Computed values

DFT-PBE gives FeSi-type RhSi a unit-cell volume (Z = 4) of 105.0 Å³ and a volume per atom of 13.13 Å³. DFT-PBEsol predicts that U2Mo (I4/mmm) has a volume of the conventional unit cell of 109.4 Å³, a number of atoms in the cell of 6 and a volume per atom of 18.24 Å³. PET-OMat-S (machine-learned potential) gives GdLiS<sub>2</sub> (#166) a unit cell volume (hexagonal axes, Z = 3) of 252.7 Å³. MACE-MPA-0 (machine-learned potential) gives BaLuO6I (P312) a cell volume V (Z = 1) of 154.2 Å³.